Computed values

ordered ZnS₀.₅Te₀.₅ (R3m, no. 160), -1.5% [0001] uniaxial strain, lateral dimensions fixed | DFT-PBEsol | directional harmonic mean hole mass ⟨1/m_h*⟩⁻¹: 0.200 m_0 | strain energy per atom: 2.511 meV atom⁻¹ | uniaxial stress (tension positive): -1.804 GPa
lithium cyanamide (I4/mmm, no. 139), -1.5% isotropic strain within the (001) plane | DFT-r2SCAN | directional harmonic mean hole mass ⟨1/m_h*⟩⁻¹: 1.113 m_0 | strain energy per atom: 1.810 meV atom⁻¹ | half-trace of the in-plane stress tensor (compression negative): -0.942 GPa
rock-salt SrS (Fm-3m) | revPBE | directional harmonic mean hole mass ⟨1/m_h*⟩⁻¹: 0.569 m_0
ordered Ga₀.₅Al₀.₅P (P4̄m2, no. 115) | DFT-PBEsol | directional harmonic mean hole mass ⟨1/m_h*⟩⁻¹: 0.269 m_0 | Voigt–Reuss–Hill shear modulus: 49.18 GPa | E_VRH: 124.0 GPa | second-order elastic constant C11: 161.5 GPa | second-order elastic constant C12: 34.07 GPa
B₂NP (Amm2, no. 38), pressure: 1 GPa | GFN1-xTB (tight binding) (remark: doubtful) | directional harmonic mean hole mass ⟨1/m_h*⟩⁻¹: 0.549 m_0
2H-tin disulfide, biaxially strained by +1% in the (0001) plane, cell otherwise fixed | PBE+D3 (remark: doubtful) | directional harmonic mean hole mass ⟨1/m_h*⟩⁻¹: 0.568 m_0
3C-SiC (F-43m) | rSCAN | directional harmonic mean hole mass ⟨1/m_h*⟩⁻¹: 0.480 m_0 [experimental value: hole mass = 0.45 m_e (3C)]
Ga2TeS (R3m) | LDA+SOC (remark: doubtful) | directional harmonic mean hole mass ⟨1/m_h*⟩⁻¹: 0.252 m_0